Computed values

Formula  Space group  Functional  Remark  Result
Cu2NiAl  Fm-3m  GGA-PBEsol  -  unit-cell volume (16 atoms) 187.2 Å³
CsRbMgGeTe4  C2  r2SCAN+rVV10  -  unit-cell volume (16 atoms) 633.8 Å³; volume per atom 39.61 Å³
GeTaCSn  Pmm2  MACE-MPA-0 (machine-learned potential)  doubtful: it relaxed to a cell whose proportions differ from the given one's by over 8%  unit-cell volume (4 atoms) 79.34 Å³; volume per atom 19.84 Å³
RbLiBr2  P4/nmm  GGA-PBEsol  -  unit-cell volume (8 atoms) 240.0 Å³